DFT results

Crystal  Space group  Theory  Result
double perovskite Sr2YIrO6  P21/c, no. 14  DFT-r2SCAN  cell volume V 274.6 Å³; number of atoms in the cell 20
TaBS4  I41/amd  DFT-r2SCAN  cell volume V (Z = 4) 416.9 Å³
tetragonal IrMn  P4/mmm, no. 123  DFT-r2SCAN  cell volume V (Z = 1) 27.35 Å³
monoclinic HgCdP4  Pc, no. 7  r²SCAN+rVV10  cell volume V (12 atoms) 274.8 Å³
orthorhombic HfSn3O8  Immm, no. 71  PET-OMAD-S (machine-learned potential)  cell volume V 294.0 Å³; number of atoms in the cell 24
rhombohedral BaPt4O8  R-3m, no. 166  PET-OMat-S (machine-learned potential)  cell volume V (hexagonal axes) 675.6 Å³; number of atoms in the cell 39
hexagonal YInCO  P63mc, no. 186  MACE-MPA-0+D3(BJ) (machine-learned potential)  cell volume V (8 atoms) 128.8 Å³
As2O3Te2Cl8  I41/amd  r²SCAN+rVV10  cell volume V 3149 Å³; number of atoms in the cell 120
trigonal In2Fe2STe3  P3m1, no. 156  rev-vdW-DF2  cell volume V 227.3 Å³; number of formula units Z 1
trigonal ZrSi5C3Ge3  P3m1, no. 156  DFT-PBEsol  cell volume V 176.2 Å³; number of atoms in the cell 12; volume per atom 14.68 Å³
PtRhCu10  C2/m  SevenNet-l3i5 (machine-learned potential)  cell volume V (24 atoms) 298.4 Å³; volume per atom 12.43 Å³
trigonal ZnSe  P3m1, no. 156  DFT-PBEsol  cell volume V (20 atoms) 447.2 Å³
L12 AuCu3  -  DFT-r2SCAN  cell volume V 52.09 Å³; number of atoms in the cell 4
CsNO2  Imm2  GAM  cell volume V (8 atoms) 206.8 Å³; volume per atom 25.86 Å³
hexagonal V2BS  P63/mmc, no. 194  DFT-PBEsol  cell volume V 89.68 Å³; number of atoms in the cell 8
trigonal GePbCSn  P3m1, no. 156  DFT-PBEsol  cell volume V 174.4 Å³; number of atoms in the cell 8
orthorhombic Cu3Ag2Sn  Amm2, no. 38  DFT-r2SCAN  cell volume V (Z = 2) 183.2 Å³; volume per atom 15.27 Å³
Er3CuAl3Si2  P-62m  DFT-r2SCAN  cell volume V 166.9 Å³; number of formula units Z 1; volume per atom 18.54 Å³
tetragonal HfTiO4  P-4m2, no. 115  DFT-PBEsol  cell volume V (6 atoms) 61.45 Å³; volume per atom 10.24 Å³
tetragonal Pb2GeSn  P-4m2, no. 115  revTPSS  cell volume V (4 atoms) 141.5 Å³; volume per atom 35.38 Å³
CrN  F-43m  DFT-r2SCAN  cell volume V 84.64 Å³; number of atoms in the cell 8; volume per atom 10.58 Å³
monoclinic Pd3CoB4  Pm, no. 6  PET-OMat-S (machine-learned potential)  cell volume V (Z = 1) 79.94 Å³
monoclinic Te2SbAsI2  Pm, no. 6  DFT (LDA)  cell volume V (6 atoms) 198.8 Å³
orthorhombic HfPb2  Cmcm, no. 63  DFT-HSE06  cell volume V (12 atoms) 299.3 Å³